Simulation summary

formula	symmetry	case	functional	remark	calculated VBM–CBM gap [eV]
In2Si2Te3S3	Cm, no. 8	-	r²SCAN+D3(BJ)	-	1.06
Ag5Mn4Ga5CrTe15	Cm, no. 8	-	HSE	-	1.09
Na2MnNp2S6	C2/m	-	HSE	-	2.06
Sr5MgIn4	P4/mmm	(110) surface, 5.7 Å film	HSE12s	-	0.00
C8H10BrNO	P-1, no. 2	-	HSE	-	3.67
Al3S2	R-3m, no. 166	-	HSE03	-	0.00
GeSnO3	R3m	-	HSE	doubtful: two programs disagree under PBEsol	1.98
Bi1.25Cr0.75Te3	R-3m, no. 166	randomly mixed alloy	HSE	-	0.47
Hg3(BH4)2Te2	C2, no. 5	-	HSE	-	3.28
ZnV4Se8	F-43m, no. 216	-	HSE	-	0.97
Mg4SeO3	Pm-3m	-	PBEsol+D3	-	3.11
9R perovskite BaSiO3	-	(0001) plane strained biaxially by +0.75%	GGA-PBEsol	-	3.42
C14H10Cl2N2O	P-1, no. 2	-	HSE	-	3.78
CuCoZrS4	Imma, no. 74	-	HSE	-	0.86
LiMgHgF6	C2/c, no. 15	-	HSE	-	1.57
V2PtNi8	C2/m	(001) surface, 10.8 Å film	WC	-	0.00